Simulation summary

PuF3 [P63/mmc] was studied in r²SCAN shifted to the HSE06 gap, where its direct absorption onset at α = 1 μm⁻¹ equals 3.85 eV, its calculated blueshift of the absorption onset from the bandgap equals 0.11 eV, its direct absorption onset at α = 10 μm⁻¹ equals 7.22 eV, its direct contribution to the absorption coefficient at 589 nm equals 0.00 per μm and its ideal solar cell efficiency for a 0.5 μm thick absorber with direct absorption only equals 0.2 %.
Ca7CuPt2O12 [C2] was studied in r²SCAN and HSE06, where its maximum longitudinal piezoelectric stress coefficient equals 0.49 C/m², its highest longitudinal piezoelectric charge constant d equals 3.1 pC/N, its maximum shear piezoelectric coefficient d equals 4.3 pC/N, its absolute hydrostatic piezoelectric constant dh equals 2.4 pC/N, its max. longitudinal piezo voltage constant g equals 25.1 mV m/N and its highest electromechanical coupling constant K² (thickness mode) equals 1.0 %.
Within r²SCAN+rVV10, RbTbS2 [R-3m] is found to have a n(Rb 4p) per atom summed over filled states of 6.0, an occupied Rb 4p band centre relative to the VBM of -10.11 eV, a n(Tb 5d) per atom summed over filled states of 1.8, a n(S 3p) per atom summed over filled states of 4.9 and an occupied S 3p band centre relative to the VBM of -1.40 eV.
Within HSE06, the point defect Se(O) in Tb3ONSe2 [C2/m] (remark: 4f levels left out) is found to have a (0/2+) defect level above the top of the valence band of 1.17 eV and a (0/2+) defect level below the bottom of the conduction band of 1.77 eV.
Within r²SCAN with HSE06 band edges, NiSi/Si(100), with Hf segregated at the interface (remark: this method failed its lab check) is found to have an electron barrier height of 0.45 eV and a hole barrier height of 0.67 eV.
In on N's site in Mg2InPN4 [Pmn21] (site 4b at 0.21 0.82 0.1, in equilibrium with the phases into which the crystal would decompose) was studied in r²SCAN with HSE06 band edges (remark: further charges may be stable), where its E_form at the VBM (q = +2) equals 2.73 eV, its E_form at the VBM (q = +1) equals 5.03 eV, its E_form at the VBM (q = 0) equals 7.43 eV, its E_form at the VBM (q = -1) equals 10.53 eV and its E_form at the VBM (q = -2) equals 14.51 eV.
Within r2SCAN, Mn3CoB4 [Pm] is found to have a n(Mn 3d) per atom summed over filled states of 5.8, a normalized first moment of the occupied Mn 3d projected density of states about EF of -2.78 eV, a n(Co 3d) per atom summed over filled states of 7.8, a normalized first moment of the occupied Co 3d projected density of states about EF of -2.57 eV, a n(B 2p) per atom summed over filled states of 2.7 and a normalized first moment of the occupied B 2p projected density of states about EF of -5.50 eV.
Within vdW-DF2, the (010) surface of Pt5AgZn6 [Cmmm] (12.0 Å film) (remark: doubtful: it includes the strain energy of another functional's geometry) is found to have a specific surface energy of 0.7 J/m^2.
Pt8Ga3Ge [Pm] was studied in r2SCAN, where its mean Bader charge on platinum atoms equals -0.46 e, its mean Bader charge on gallium atoms equals 0.94 e and its mean Bader charge on germanium atoms equals 0.83 e.
Within r²SCAN+rVV10, a chemically disordered alloy of Pt0.381Sn0.619Se2 [P-3m1] is found to have a heat of formation of -0.5 eV per atom.
Within r2SCAN, ordered Sr3In0.5Ga0.5 [I4/mmm] is found to have a net magnetization of 0.1 μB/atom.
Within r2SCAN, Y3Ag4Ge4 [Immm] is found to have a superconducting Tc for a Coulomb pseudopotential of 0.10 of 0.00 K and a superconducting Tc for a Coulomb pseudopotential of 0.16 of 0.00 K.
Within Boltzmann equation in the hybrid HSE06, with B's mass set to 40, AlBN2 [Pmc21] (temperature: 300, mass of: B, mass: 40.0) is found to have a HSE06 Boltzmann-transport mean phonon thermal conductivity at 300 K with mass substitution on one element of 49.15 W/(m K), a κL along the highest-κL direction with one element's mass modified (BTE, HSE06, 300 K) of 54.53 W/(m K), a smallest eigenvalue of κ_lat (HSE06, phonon BTE, T = 300 K, one element's mass altered) of 40.07 W/(m K), a phonon thermal conductivity anisotropy (highest/lowest direction) at 300 K from the Boltzmann equation in HSE06, with mass substitution on one element of 1.36, an average isotopically pure lattice thermal conductivity at 300 K (BTE, HSE06, atomic mass of one element changed) of 52.07 W/(m K) and a phonon ⟨Γ/ω⟩ at 300 K (HSE06, BTE, modified mass for one element) of 0.96 %.
Within r2SCAN, KBaPO4 [Pnma] (300 K) is found to have a phononic part of the thermal conductivity for heat flow along the crystallographic a axis of 1.2 W/(m K), a κL along b of 1.2 W/(m K) and a lattice thermal conductivity κl in the c direction of 1.1 W/(m K).
V2MoFe [P4/mmm] was studied in r2SCAN, where its average QTAIM atomic volume of V equals 10.7 Å³, its average QTAIM atomic volume of Mo equals 17.6 Å³ and its average QTAIM atomic volume of Fe equals 14.8 Å³.
Within r²SCAN+rVV10, cubic NiAl(111) on top of rhombohedral RbLuO2(0001) (remark: this method failed a lab check: work of separation) is found to have an interfacial work of separation of 0.439 J/m^2.